| Formula | Space group | Functional | Cell volume [Å³] | Number of formula units Z |
|---|---|---|---|---|
| SrGeO3 | P-1 | r2SCAN | 904.2 | 12 |